Mg2MnCdSeTe3 (No. 6)
functional: PBEsol
remark: not the ground state
volume: 30.9 Å³/atom